Computed values

Q: What does DFT-PBE give for Rb₃SbS₄ [Cmc2₁, no. 36]?
A: The volume of the unit cell is 1107 Å³ and the number of atoms in the cell is 32.

Q: What does DFT (LDA) give for Pt₃Zn₂Sb [P3̄m1, no. 164]?
A: The unit cell volume (6 atoms) is 94.52 Å³.

Q: What does r²SCAN+rVV10 give for Rb₃OI [P6₃/mmc, no. 194]?
A: The conventional cell volume is 1027 Å³ and the number of formula units Z is 6.

Q: What does r²SCAN+rVV10 give for SbSiTe₃ [R3̄, no. 148]?
A: The unit-cell volume (hexagonal axes, 30 atoms) is 972.9 Å³.